First-principles data

B₄MgNb (Immm, No. 71) was studied in r²SCAN, where its average interband contribution to Im(ε) in the 800–2500 nm range equals 15.
La₂PSn (Cmcm, No. 63) was studied in r²SCAN+rVV10, where its average interband contribution to Im(ε) in the 800–2500 nm range equals 14.
Within r²SCAN, AlAu₈Mg₂ (Immm, No. 71) is found to have an average interband contribution to Im(ε) in the 800–2500 nm range of 48.
Rh7Ir5 (Cmmm) was studied in r²SCAN, where its average interband contribution to Im(ε) in the 800–2500 nm range equals 66.
Ga₂SnTa₅ (Fmmm, No. 69) was studied in r²SCAN, where its average interband contribution to Im(ε) in the 800–2500 nm range equals 32.
Within r²SCAN, CuGa₂Sc (Cmcm, No. 63) is found to have an average interband contribution to Im(ε) in the 800–2500 nm range of 26.
CuGe₄La₂Ni₃ (P4̄m2, No. 115) was studied in r²SCAN, where its average interband contribution to Im(ε) in the 800–2500 nm range equals 28.
CPtTi₃ (Imma, No. 74) was studied in r²SCAN, where its average interband contribution to Im(ε) in the 800–2500 nm range equals 32.
SrLaPd2P2 (P-3m1) was studied in r²SCAN, where its average interband contribution to Im(ε) in the 800–2500 nm range equals 11.
SnTa3Te6 (P63/mcm) was studied in r²SCAN+rVV10, where its average interband contribution to Im(ε) in the 800–2500 nm range equals 3.9.
Within r²SCAN, Hf2ZrRu5B2 (P4/mbm) is found to have an average interband contribution to Im(ε) in the 800–2500 nm range of 26.
Within r²SCAN, In₆Ni₄Y (I4̄2m, No. 121) is found to have an average interband contribution to Im(ε) in the 800–2500 nm range of 30.
Within r²SCAN, CoPdZr₄ (P4/mcc, No. 124) is found to have an average interband contribution to Im(ε) in the 800–2500 nm range of 59.
Within r²SCAN, ScTl (P4/mmm, No. 123) is found to have an average interband contribution to Im(ε) in the 800–2500 nm range of 25.
AuC₂SnZr₄ (P6̄m2, No. 187) was studied in r²SCAN, where its average interband contribution to Im(ε) in the 800–2500 nm range equals 31.
PtRhRu (I4mm, No. 107) was studied in r²SCAN, where its average interband contribution to Im(ε) in the 800–2500 nm range equals 101.
Within r²SCAN, Ga₂MoNb₂ (P4/mbm, No. 127) is found to have an average interband contribution to Im(ε) in the 800–2500 nm range of 44.
Within r²SCAN+rVV10, Y6Ir2Te3Se (C2/m) is found to have an average interband contribution to Im(ε) in the 800–2500 nm range of 18.
Within r²SCAN, GaNb₂Sb₃ (P4̄m2, No. 115) is found to have an average interband contribution to Im(ε) in the 800–2500 nm range of 16.
Within r²SCAN, La₅Ru₂Sb (I4/mcm, No. 140) is found to have an average interband contribution to Im(ε) in the 800–2500 nm range of 36.
Within r²SCAN, Nb₅OPt₃ (P6₃/mcm, No. 193) is found to have an average interband contribution to Im(ε) in the 800–2500 nm range of 54.
BEuRu (P4/nmm, No. 129) was studied in r²SCAN+rVV10, where its average interband contribution to Im(ε) in the 800–2500 nm range equals 16.
Within r²SCAN, AgAl₂MgY₄ (R3̄m, No. 166) is found to have an average interband contribution to Im(ε) in the 800–2500 nm range of 27.
CoSe₅ (P2/m, No. 10) was studied in r²SCAN, where its average interband contribution to Im(ε) in the 800–2500 nm range equals 17.